DFT-r2SCAN run on NbCo2B4 [Immm] finished: quadrupole coupling size (Co) = 17.5 MHz, highest NQR line (Co) = 3.41 MHz